Simulation summary

r2SCAN run on rhombohedral intermetallic MgPt2Zn2Ga2 (R-3m) finished: cell volume per atom = 15.9 Å^3/atom
r²SCAN+U run on monoclinic AgCu2TeO6 (C2/c) finished: cell volume per atom = 13.6 Å^3/atom